DFT results

Within r2SCAN, Mg6GaO8 (Fm-3m) is found to have a cell volume V of 592.8 Å³ and a number of atoms in the cell of 60.